Q: What does HSE06 hybrid DFT give for Ge on Mg's site in CaMgGe2O6 [C2/c] (remark: further charges may be stable)?
A: The transition level above valence band (+2/0) is 3.75 eV and the transition level below conduction band (+2/0) is 1.42 eV.

Task: estimate the r2SCAN meta-GGA result for B on Ga's site next to Li on Ga's site in wurtzite GaN [P63mc] (remark: the host may rearrange around B_Ga–Li_Ga(+2); the host may rearrange around B_Ga–Li_Ga(+1)).
Answer: transition level above valence band (+2/+1) -0.62 eV

Task: estimate the HSE06 hybrid DFT result for Li replacing Ca in Ca$_{8}$SrAs$_{6}$ [R$\bar{3}$, #148] (18f site, fractional coordinates 0.0, 0.34, 0.78).
Answer: transition level above valence band (0/-1) 0.04 eV and transition level below conduction band (0/-1) 2.01 eV

Q: What does r2SCAN with HSE06 band edges give for Li on Zn's site in BeZnSi2P4 [I-4]?
A: The transition level above valence band (0/-1) is 0.07 eV and the transition level below conduction band (0/-1) is 1.90 eV.

Q: What does DD-RSH-CAM give for a vacant O site in Nb$_{2}$CaO$_{4}$ [Pbcm, #57] (Wyckoff position 4d (0.49, 0.64, 0.25))?
A: The transition level above valence band (0/-1) is 1.48 eV, the transition level below conduction band (0/-1) is 0.77 eV, the transition level above valence band (-1/-2) is 2.14 eV and the transition level below conduction band (-1/-2) is 0.11 eV.

Q: What does HSE06 hybrid DFT give for As replacing Al in Al$_{0.5}$N$_{0.5}$ glass (mean of the individual site values) (remark: this method failed its lab check in oxides; a learned potential made the glass)?
A: The transition level above valence band (+2/+1) is 1.68 eV, the transition level below conduction band (+2/+1) is 1.84 eV, the transition level above valence band (+1/0) is 1.28 eV, the transition level below conduction band (+1/0) is 2.24 eV, the transition level above valence band (0/-1) is 3.37 eV and the transition level below conduction band (0/-1) is 0.14 eV.

Task: estimate the HSE06 hybrid DFT result for interstitial H in IrF3 [R-3c].
Answer: transition level above valence band (+1/-1) 1.63 eV and transition level below conduction band (+1/-1) 1.59 eV

Q: What does r2SCAN meta-GGA give for Sb replacing Si in Si$_{0.3333}$O$_{0.6667}$ glass (mean of the individual site values) (remark: the same calculation in HSE06 failed its lab check; a learned potential made the glass)?
A: The transition level above valence band (+1/0) is 1.81 eV, the transition level above valence band (0/-1) is 2.67 eV and the transition level above valence band (+1/-1) is 2.24 eV.

Q: What does HSE06 hybrid DFT give for Li replacing Cd in CdCsAsSe$_{3}$ [P2$_{1}$/c, #14] (remark: further charges may be stable)?
A: The transition level above valence band (0/-1) is 0.32 eV and the transition level below conduction band (0/-1) is 2.51 eV.

Q: What does HSE06 hybrid DFT give for interstitial N in ZnSr$_{2}$N$_{2}$ [I4/mmm, #139]?
A: The transition level above valence band (+1/0) is 0.62 eV, the transition level below conduction band (+1/0) is 1.05 eV, the transition level above valence band (0/-1) is 1.25 eV and the transition level below conduction band (0/-1) is 0.42 eV.

Q: What does r2SCAN with HSE06 band edges give for Pd on Ba's site in BaDy2PdO5 [P4/mbm] (remark: 4f levels left out)?
A: The transition level above valence band (-1/-2) is 2.71 eV and the transition level below conduction band (-1/-2) is 1.18 eV.

Task: estimate the HSE06 hybrid DFT result for interstitial H in SrSeO3 [P21/m].
Answer: transition level above valence band (+1/-1) 3.22 eV and transition level below conduction band (+1/-1) 1.93 eV

Task: estimate the r2SCAN+rVV10 with HSE06 band edges result for Eu replacing In in AlInSb$_{2}$ [R3m, #160] (remark: further charges may be stable).
Answer: transition level above valence band (0/-1) 0.28 eV and transition level below conduction band (0/-1) 0.88 eV

Task: estimate the DD-RSH-CAM result for antisite In on the P sublattice in In$_{2}$Ba$_{3}$P$_{4}$ [C2/c, #15] (8f site, fractional coordinates 0.12, 0.33, 0.03) (remark: further charges may be stable).
Answer: transition level above valence band (-1/-2) 1.68 eV and transition level below conduction band (-1/-2) 0.24 eV

Q: What does r2SCAN with HSE06 band edges give for Ag vacancy in KAgO [I4/mmm]?
A: The transition level above valence band (0/-1) is 1.39 eV and the transition level below conduction band (0/-1) is 1.55 eV.

Q: What does r2SCAN with HSE06 band edges give for antisite P on the Se sublattice in Al$_{3}$CuP$_{2}$Se$_{2}$ [P$\bar{4}$m2, #115]?
A: The transition level above valence band (0/-1) is 0.43 eV and the transition level below conduction band (0/-1) is 1.48 eV.